{"formula": "Mg2ZrRh", "sg": "I4/mmm", "xc": "GGA-PBEsol", "unit cell volume [Å³]": 305.2, "number of formula units Z": 4}
{"formula": "In5C3", "sg": "P2", "xc": "r²SCAN", "unit cell volume (Z = 8) [Å³]": 1336, "volume per atom [Å³]": 20.87}
{"formula": "CsLaHf2O6", "sg": "Amm2", "xc": "MACE-MPA-0+D3(BJ) (machine-learned potential)", "unit cell volume (Z = 2) [Å³]": 287.1, "volume per atom [Å³]": 14.36}
{"formula": "HgCdSeTe", "sg": "P222_1", "xc": "GGA-PBEsol", "unit cell volume (8 atoms) [Å³]": 251.5, "volume per atom [Å³]": 31.44}
{"formula": "RbPdPS4", "sg": "I4/mcm", "xc": "GGA-PBE", "unit cell volume (28 atoms) [Å³]": 885.9, "volume per atom [Å³]": 31.64}
{"formula": "PS2", "sg": "P2_1", "xc": "rVV10", "unit cell volume [Å³]": 543.6, "number of formula units Z": 8, "volume per atom [Å³]": 22.65}
{"formula": "Ta3Nb3P4N2", "sg": "P1", "xc": "LDA", "unit cell volume (12 atoms) [Å³]": 165.0, "volume per atom [Å³]": 13.75}
{"formula": "NaGaSb2", "sg": "P4_2/mnm", "xc": "r²SCAN+rVV10", "unit cell volume [Å³]": 490.7, "number of atoms in the cell": 16}
{"formula": "Hf2TiN2", "sg": "C2/m", "xc": "HSE06", "unit cell volume (Z = 2) [Å³]": 129.1, "volume per atom [Å³]": 12.91}
{"formula": "ZnInAsSe", "sg": "R3m", "xc": "GGA-PBEsol", "unit cell volume (hexagonal axes, 12 atoms) [Å³]": 306.1}
{"formula": "zinc-blende BeS", "xc": "HSE06", "unit cell volume [Å³]": 114.3, "number of atoms in the cell": 8, "volume per atom [Å³]": 14.29}
{"formula": "AgIn3P2Te2", "sg": "P-4m2", "xc": "r²SCAN", "unit cell volume (8 atoms) [Å³]": 236.7, "volume per atom [Å³]": 29.59}
{"formula": "Ba2Ag2ZnO2Te2", "sg": "I4/mmm", "xc": "SevenNet-0+D3(BJ) (machine-learned potential)", "unit cell volume [Å³]": 396.2, "number of atoms in the cell": 18, "volume per atom [Å³]": 22.01}
{"formula": "AsSe2", "sg": "C2", "xc": "r²SCAN+rVV10", "unit cell volume [Å³]": 635.5, "number of atoms in the cell": 24}
{"formula": "CdLaYAl", "sg": "F-43m", "xc": "AM05", "unit cell volume [Å³]": 417.1, "number of formula units Z": 4}
{"formula": "tellurantimony (Sb2Te3)", "xc": "rVV10", "unit cell volume (hexagonal axes, 15 atoms) [Å³]": 515.4}